Ca3Ni2BN4 in P-4m2 by r2SCAN → total magnetic moment per formula unit 0.00 μB
Ba4Ti2O5Cl4 in P4/mmm by r²SCAN+U → total magnetic moment per formula unit 0.00 μB
Ba3Mn2FeO9 in P3m1 by TM (remark: another spin order may be lower) → total magnetic moment per formula unit 4.00 μB
SrRuFeO6 in P-31c by B3LYP (remark: another spin order may be lower) → total magnetic moment per formula unit 6.00 μB
Pt2GaAl2 in P-3m1 by PBE → total magnetic moment per formula unit 0.00 μB
TlPb2S2Cl in Cmme by r²SCAN+rVV10 → total magnetic moment per formula unit 0.00 μB
Ti2CrIr2NiGa2 in P-4m2 by PBEsol+SOC → total magnetic moment per formula unit 1.00 μB
CsAgRuCl6 in P312 by r2SCAN (remark: another spin order may be lower) → total magnetic moment per formula unit 2.00 μB